According to r2SCAN, orthorhombic CuInNO (Pmc2_1) has a lowest zone-center optical phonon frequency (negative if imaginary) of 62.86 cm⁻¹. At the r2SCAN level, rhombohedral Al2C3Nb5 (R-3m) shows a modulus of elasticity in shear of 135 GPa, a Young's modulus E of 330 GPa, a Poisson's ratio (μ) of 0.23, a crystal density of 6.63 g/cc, a bulk modulus (K) of 201 GPa and a universal anisotropy index A^U of 0.10. According to r2SCAN, Ag2MnGeS4 (I-4) (remark: without LO-TO splitting) has a highest optical phonon frequency at Γ of 368 cm⁻¹. According to r2SCAN+rVV10, amorphous Sn0.8In0.12W0.08O2.02 (remark: a learned potential made the glass) has a volumetric mass density of 6.67 g/cc.